1. cubic AlInSi [F-43m]: DFT-PBEsol crystal density 4.360 g cm⁻³, average nearest-neighbor distance 2.760 angstrom, unit cell dimension a 6.373 angstrom, average In-site bond length (4 nearest neighbors) 2.760 angstrom
2. monoclinic Mo$_2$CrLiO$_8$ [C2/m]: r2SCAN+U crystal density 4.09 g cm⁻³
3. tetragonal FeLiSe$_2$ [I-42d]: DFT (r2SCAN) crystal density 3.98 g cm⁻³, cohesive energy (E$_{coh}$) 3.62 eV/atom
4. monoclinic CoNiNaO$_4$ [P2/m]: DFT (r2SCAN) crystal density 4.61 g cm⁻³, cohesive energy (E$_{coh}$) 4.48 eV/atom
5. hexagonal Pt$_2$TmLi$_7$ [P6/mmm]: DFT (r2SCAN) crystal density 5.87 g cm⁻³, N(E$_F$) 0.344 per eV per atom
6. tetragonal SnHgTl$_2$S$_4$ [I-42m]: r2SCAN+rVV10 crystal density 6.98 g cm⁻³, cohesive energy (E$_{coh}$) 3.09 eV/atom; vs observed: density 6.876 g/cm³ (tetragonal, calculated from X-ray cell)
7. monoclinic Ru$_6$B$_8$P [Cm]: DFT (r2SCAN) crystal density 8.08 g cm⁻³, cohesive energy (E$_{coh}$) 6.32 eV/atom, N(E$_F$) 0.34 per eV per atom
8. trigonal AlNi$_2$ [P-3m1]: DFT (r2SCAN) crystal density 7.12 g cm⁻³, energy above the lowest-energy combination of other phases 29 meV atom⁻¹, cohesive energy (E$_{coh}$) 4.78 eV/atom, N(E$_F$) 0.50 per eV per atom
9. trigonal Mg$_2$Li$_5$P$_3$ [P-3m1]: LAK crystal density 1.83 g cm⁻³
10. Th3GaN [Pm-3m]: DFT (r2SCAN) crystal density 10.75 g cm⁻³, energy above the lowest-energy combination of other phases 152 meV atom⁻¹, cohesive energy (E$_{coh}$) 5.88 eV/atom, N(E$_F$) 0.88 per eV per atom
11. monoclinic ordered Rb$_{0.5}$Li$_{0.5}$F [C2/c]: DFT (r2SCAN) crystal density 3.48 g cm⁻³, energy above the lowest-energy combination of other phases 4 meV atom⁻¹, cohesive energy (E$_{coh}$) 4.04 eV/atom
12. monoclinic mercury(II) metavanadate (HgV$_2$O$_6$) [C2/c]: r2SCAN+rVV10 crystal density 6.14 g cm⁻³, energy above the lowest-energy combination of other phases 45 meV atom⁻¹, cohesive energy (E$_{coh}$) 5.13 eV/atom
13. cubic InTaRu$_2$ [Fm-3m]: DFT (r2SCAN) crystal density 13.04 g cm⁻³, cohesive energy (E$_{coh}$) 6.17 eV/atom, N(E$_F$) 0.044 per eV per atom
14. KLiCrO4 [I222]: DFT (r2SCAN) crystal density 2.46 g cm⁻³, energy above the lowest-energy combination of other phases 74 meV atom⁻¹, cohesive energy (E$_{coh}$) 4.55 eV/atom
15. Ni2In-type FeMnGe: DFT-PBE crystal density 8.07 g cm⁻³, energy above the lowest-energy combination of other phases 51 meV atom⁻¹, cohesive energy (E$_{coh}$) 4.24 eV/atom, N(E$_F$) 0.80 per eV per atom
16. NaBaBO3 [C2/m]: DFT (r2SCAN) crystal density 4.50 g cm⁻³, energy above the lowest-energy combination of other phases -36 meV atom⁻¹, cohesive energy (E$_{coh}$) 5.71 eV/atom
17. Mg2Sc3SbO9 [P3c1]: DFT (r2SCAN) crystal density 4.41 g cm⁻³, energy above the lowest-energy combination of other phases 32 meV atom⁻¹, cohesive energy (E$_{coh}$) 5.99 eV/atom
18. SrHg2In2 [I4/mmm]: DFT (r2SCAN) crystal density 8.75 g cm⁻³, energy above the lowest-energy combination of other phases -9 meV atom⁻¹, cohesive energy (E$_{coh}$) 1.93 eV/atom, N(E$_F$) 0.38 per eV per atom
19. rhombohedral OsCuO$_3$ [R-3]: DFT (r2SCAN) crystal density 9.17 g cm⁻³, cohesive energy (E$_{coh}$) 4.93 eV/atom
20. rhombohedral InNb$_2$TaC$_2$ [R3m]: DFT (r2SCAN) crystal density 9.91 g cm⁻³, energy above the lowest-energy combination of other phases -20 meV atom⁻¹, cohesive energy (E$_{coh}$) 7.02 eV/atom, N(E$_F$) 0.20 per eV per atom
21. Ir3GaSnS2 [R-3m]: DFT (r2SCAN) crystal density 11.44 g cm⁻³, energy above the lowest-energy combination of other phases 117 meV atom⁻¹, cohesive energy (E$_{coh}$) 5.11 eV/atom, N(E$_F$) 0.05 per eV per atom
22. MgInP3O9 [P-6c2]: DFT (r2SCAN) crystal density 3.27 g cm⁻³, energy above the lowest-energy combination of other phases 63 meV atom⁻¹, cohesive energy (E$_{coh}$) 5.19 eV/atom
23. hexagonal Pb$_3$Zr$_5$Po [P6$_3$/mcm]: DFT-PBEsol crystal density 10.31 g cm⁻³, N(E$_F$) 0.29 per eV per atom
24. tetragonal ordered Zr$_{0.5}$Ti$_{0.5}$N [P4/mmm]: DFT-PBEsol crystal density 6.478 g cm⁻³, average nearest-neighbor distance 2.200 angstrom, average distance between Ti and its 6 nearest neighbours 2.204 angstrom, average distance between Zr and its 6 nearest neighbours 2.204 angstrom